Simulation summary

formula	space group	system	theory	result
tetragonal intermetallic MnCu4Au5	No. 123	-	r2SCAN meta-GGA	formation energy relative to the convex hull 17 meV/atom; cohesive energy 3.70 eV atom⁻¹; DOS(EF) 0.30 per eV per atom; bare electronic specific heat coefficient γ 7.2 mJ/(mol K²); crystallographic density Dx 14.42 g/cm3; ΔHf (incl. SOC) -0.121 eV atom⁻¹
intermetallic Ti2In5	-	(100)-oriented film, thickness ≈ 10 Å, Zn substituted for the outermost In	PBEsol+DMFT	electronic specific-heat coefficient γ 29.575 mJ/(mol K²)
Cr3Fe5	Cmmm	-1% biaxial strain in the (001) plane	PBEsol+DMFT	electronic specific-heat coefficient γ 51.720 mJ/(mol K²)
monoclinic SrTiGe2O7	No. 5	-	r2SCAN meta-GGA	isochoric heat capacity CV at T = 50 K 31 J/(mol K); isochoric heat capacity CV at T = 100 K 85 J/(mol K); isochoric heat capacity CV at T = 200 K 161 J/(mol K); isochoric heat capacity CV at T = 298 K 202 J/(mol K); isochoric heat capacity CV at T = 600 K 251 J/(mol K); isochoric heat capacity CV at T = 1000 K 265 J/(mol K)